We ran PET-OMat-S (machine-learned potential) on Au3Ag3Sn2 in Pm, No. 6 and found that its cell volume V (Z = 1) is 157.1 Å³.